Calculations on Ag2TlInS4 (I-4) with LDA yield a formation energy referenced to the I-42d phases of AgInS2 and AgTlS2 of 1.516 meV per atom.